According to r2SCANh, monoclinic Li2CO3 has a unit-cell volume of 229.7 Å³, a number of atoms in the cell of 24 and a volume per atom of 9.570 Å³.
According to r²SCAN, Sc4Ti2N3S3 (space group C2/c) has a unit-cell volume of 649.9 Å³ and a number of atoms in the cell of 48.
According to SevenNet-0 (machine-learned potential), tetragonal Ca2TiRuO6 (space group I4/m, no. 87) has a unit-cell volume (20 atoms) of 233.1 Å³.
According to PET-OMat-S (machine-learned potential), monoclinic Cu2InBi2 (space group P2_1/m, no. 11) has a unit-cell volume of 234.1 Å³, a number of atoms in the cell of 10 and a volume per atom of 23.41 Å³.
According to r²SCAN, orthorhombic NbMnCoIr (space group Pmmm, no. 47) has a unit-cell volume of 58.04 Å³, a number of atoms in the cell of 4 and a volume per atom of 14.51 Å³.
According to GGA-PBE, alpha-GaAsO4 (space group P3121) has a unit-cell volume of 264.1 Å³, a number of atoms in the cell of 18 and a volume per atom of 14.67 Å³.
According to SevenNet-0 (machine-learned potential), tetragonal Li2ClF (space group P4/mmm, no. 123) has a unit-cell volume of 52.82 Å³, a number of atoms in the cell of 4 and a volume per atom of 13.20 Å³.
At the SevenNet-l3i5 (machine-learned potential) level, hexagonal Mg14CdSb (space group P-6m2, no. 187) shows a unit-cell volume of 365.1 Å³, a number of atoms in the cell of 16 and a volume per atom of 22.82 Å³.
At the r²SCAN level, NaMnF3 (space group P1) shows a unit-cell volume (Z = 6) of 393.0 Å³.
According to GGA-PBEsol, orthorhombic InGaAsSb (space group Pmm2, no. 25) has a unit-cell volume of 113.6 Å³, a number of formula units Z of 1 and a volume per atom of 28.40 Å³.
At the GGA-PBEsol level, monoclinic Sb4SeS2Te3 (space group Cm, no. 8) shows a unit-cell volume of 561.7 Å³ and a number of atoms in the cell of 20.
According to r2SCAN+D3(BJ), trigonal InSiTe3 (space group P-31m, no. 162) has a unit-cell volume (Z = 2) of 312.7 Å³ and a volume per atom of 31.27 Å³.
According to GGA-PBEsol, tetragonal ZnCdSe2 (space group P4/mmm, no. 123) has a unit-cell volume of 81.87 Å³ and a number of formula units Z of 1.
At the AM05 level, monoclinic Sr2Pd2Ag (space group C2/m, no. 12) shows a unit-cell volume of 236.2 Å³ and a number of formula units Z of 2.
At the LDA level, Na2MgSnSSe3 (space group Cm) shows a unit-cell volume of 446.1 Å³ and a number of formula units Z of 2.
According to r²SCAN, trigonal InAlBN3 (space group P3m1, no. 156) has a unit-cell volume of 63.20 Å³ and a number of atoms in the cell of 6.